A complex of C substituting for O and C substituting for O in monoclinic HfO$_{2}$ (space group P2$_{1}$/c, No. 14) was studied in HSE (remark: C_O–C_O(+6) may not be converged; a level of C_O–C_O may be missing), where its net spin moment (charge +6) equals 0 μB.

A complex of Ca substituting for Al and Y substituting for Al in wurtzite AlN was studied in HSE, where its net spin moment (charge +1) equals 2 μB, its net spin moment (charge 0) equals 1 μB and its net spin moment (charge -1) equals 0 μB.